DFT results

## Fe2PdPt in P4/mmm
r²SCAN results
magnetic moment: 1.78 Bohr magnetons per atom

## Sc$_2$AsSe in P6$_3$/mmc
r2SCAN+rVV10 results
magnetic moment: 0.00 Bohr magnetons per atom

## ZrSi$_2$N$_4$ in P2$_1$/c
r²SCAN results
magnetic moment: 0.00 Bohr magnetons per atom

## Mo5Fe in C2/m
GGA-PBEsol results
magnetic moment: 0.39 Bohr magnetons per atom